According to r²SCAN, YCuAl [Pnma] has a principal EFG component V_zz at the Y site of 4.92 ×10²¹ V/m², an EFG asymmetry (Y) of 0.66, a principal EFG component V_zz at the Cu site of 1.76 ×10²¹ V/m², an EFG asymmetry (Cu) of 1, a Cu NQCC (absolute value) of 9.39 MHz and a maximum copper nuclear quadrupole resonance (NQR) frequency of 5.41 MHz.